formula  space group  case  method  result
Ta3Sb  Pm-3n  -  PET-MAD-S 1.6 (machine-learned potential)  frequency of the lowest Γ-point optical mode (negative values denote imaginary frequencies) 75.08 cm⁻¹
C2PtRb2  P-3m1, trigonal  -  GGA-PBE  frequency of the lowest Γ-point optical mode (negative values denote imaginary frequencies) 34.30 cm⁻¹
L10 PtZn  -  under 2.5 GPa  optB88-vdW  frequency of the lowest Γ-point optical mode (negative values denote imaginary frequencies) 152.2 cm⁻¹
KLaS2  R-3m  +1.5% biaxial strain in the (0001) plane  GGA-PBEsol  frequency of the lowest Γ-point optical mode (negative values denote imaginary frequencies) 93.82 cm⁻¹; lattice thermal conductivity (κxx + κyy + κzz)/3 at 300 K 3.196 W m-1 K-1; lattice thermal conductivity perpendicular to the c axis at 300 K 3.967 W m-1 K-1; lattice thermal conductivity in the c direction at 300 K 1.655 W m-1 K-1; directionally averaged lattice thermal conductivity at 300 K without isotope scattering 3.210 W m-1 K-1